Calculations on omega-titanium (12 GPa) with DFT (LDA) yield a Fermi-surface average of vF of 2.706 10⁵ m/s. With DFT-PBEsol, we obtain for B2 IrAl (space group Pm-3m) a Fermi-surface average of vF of 3.929 10⁵ m/s, a shear modulus (VRH average) of 100.5 GPa, a Young's modulus (Voigt–Reuss–Hill average) of 265.6 GPa, a second-order elastic constant C11 of 331.5 GPa, a second-order elastic constant C12 of 208.0 GPa and a second-order elastic constant C44 of 139.2 GPa. Calculations on orthorhombic strontium monosilicide (space group Cmcm) with DFT-PBEsol (remark: doubtful) yield a Fermi-surface average of vF of 3.596 10⁵ m/s. Calculations on hexagonal In3Ag (space group P-6m2) with DFT-PBE (remark: doubtful) yield a Fermi-surface average of vF of 10.81 10⁵ m/s. Calculations on tetragonal Co2AgTa (space group P4/mmm) with DFT (LDA) yield a Fermi-surface average of vF of 4.282 10⁵ m/s. Calculations on α-ditantalum carbide with DFT-r2SCAN (remark: doubtful) yield a Fermi-surface average of vF of 4.537 10⁵ m/s. With optB88-vdW, we obtain for trigonal Ga2AgTi (space group P3m1) (remark: doubtful) a Fermi-surface average of vF of 2.475 10⁵ m/s. With DFT-PBE, we obtain for tetragonal AlCuAg2 (space group I-4m2) (remark: doubtful) a Fermi-surface average of vF of 10.13 10⁵ m/s. Calculations on L12 Pd3Ti (using the TiZn3 cell parameters) with LAK yield a Fermi-surface average of vF of 2.565 10⁵ m/s. Calculations on Lu (space group P63/mmc) (at 4 GPa) with DFT-r2SCAN (remark: doubtful) yield a Fermi-surface average of vF of 3.343 10⁵ m/s. Calculations on B2 OsHf with DFT-PBEsol (remark: doubtful) yield a Fermi-surface average of vF of 6.941 10⁵ m/s. Calculations on cubic TaSi (space group Pm-3m) with DFT-PBE (remark: doubtful) yield a Fermi-surface average of vF of 4.804 10⁵ m/s.